Calculated properties

Formula & Symmetry & Case & Functional & Remark & Result \\
\hline
CrY/Al$_2$O$_3$ interface & - & - & r2SCAN with HSE06 band edges & a learned potential made the glass; doubtful & barrier height Φ$_{Bp}$ 4.97 eV \\
Y2ScZrSb2 & Immm & - & r2SCAN+rVV10 & - & minimum Sc–Zr interatomic distance 3.05 angstrom; minimum Sc–Sb interatomic distance 3.06 angstrom; minimum Y–Sb interatomic distance 3.14 angstrom \\
ZnPtY$_4$ & F$\bar{4}$3m & - & r²SCAN & - & theoretical bandgap 0.0 eV \\
CaBaSi$_2$ & Amm2 & - & r²SCAN & - & lightness in the CIE L*a*b* color space 69; a* (CIELAB colour) 0.00; b* value 0.00; CIELAB chroma C* 0.00 \\
Mg2CdZn2Se5 & Imm2 & holes & HSE06 + spin-orbit coupling & - & thermopower S with 1e+18 carriers/cm³ at 300 K 500 uV/K; thermopower S with 1e+19 carriers/cm³ at 300 K 303 uV/K; thermopower S with 1e+20 carriers/cm³ at 300 K 118 uV/K; thermopower S with 1e+21 carriers/cm³ at 300 K 34 uV/K \\
CaSr$_3$SiGeO$_8$ & C2 & - & BLYP+D3(BJ) & - & energy relative to the composition-weighted average of Sr$_4$SiGeO$_8$ and Ca$_4$SiGeO$_8$ in their F222 forms 9.250 meV atom⁻¹ \\
siderite (FeCO$_3$) & - & - & PBE0 & - & theoretical bandgap 4.6 eV \\
VCr3Ir12 & P4/mmm & - & r²SCAN & - & magnitude of the spin contribution to the vanadium magnetic moment in the presence of SOC 0.30 μ_B; magnitude of the spin contribution to the chromium magnetic moment in the presence of SOC 2.38 μ_B; net spin magnetisation including spin-orbit coupling 4.47 μB per formula unit \\